First-principles data

Within hybrid DFT (HSE06), the XPS Ba 3d5/2 signal of Nb2BaO6 (Pbam, no. 55) is found to have a core-electron binding energy (CEBE) measured from the VB top of 773.14 eV.

ζ-Ti4N3 was studied in DFT (r2SCAN), where its ω_p,min over all directions equals 3.29 eV, its largest principal value of the plasma frequency tensor equals 3.96 eV, its intraband plasma frequency for a-axis polarisation equals 3.29 eV, its b-axis plasma energy ħω_p equals 3.29 eV, its c-axis plasma frequency equals 3.96 eV and its rms electron velocity at the Fermi level equals 3.27 10⁵ m/s.

Within r2SCAN+D3(BJ)-ATM, AlCuS2 (P63/mmc, no. 194) (uniaxial strain ε = +2.4% along [11-20]) is found to have a lowest zone-centre optic mode frequency (negative when imaginary) of 22.77 cm-1, a direction-averaged optical dielectric constant of 6.240 and a directionally averaged long-wavelength refractive index of 2.498. Experiment gives unstrained AlCuS2 (chalcopyrite, I-42d) a refractive index of 2.4.

MnZrGeN3 (Pc) was studied in DFT (r2SCAN), where its magnetic moment equals 0.00 μB/atom.

Within DFT (r2SCAN), the (0001) AuYSi surface (P63/mmc, no. 194) (terminated by AuSi over Y) is found to have an E_vac − E_F of 5.08 eV.

C12H14FeN4O6 (P-1) was studied in r2SCAN+rVV10, where its electron effective mass along an axis tilted 24 degrees from [1−1−1] equals 0.87 mₑ, its electron effective mass along an axis tilted 15 degrees from [101] equals 1.9 mₑ and its effective electron mass at 12° to the b* axis equals 4.4 mₑ.

Within DFT (r2SCAN), Ag4Pd2Ca (I4/mmm, no. 139) is found to have an optical absorption per unit volume of a small spherical particle in water between 400 and 700 nm of 27 μm²/μm³ and an optical absorption per unit volume of a small spherical particle in water between 700 and 1350 nm of 4.8 μm²/μm³.

Within r2SCAN+rVV10 and r2SCAN, Ge4Te3Se (R3m, no. 160) is found to have a wavenumber ν̃ of the most intense IR line of 88 cm-1, an integrated intensity of the strongest infrared absorption band of 3228 km/mol, a total infrared intensity of 6267 km/mol and a maximum polar-mode LO frequency ω_LO of 184 cm-1.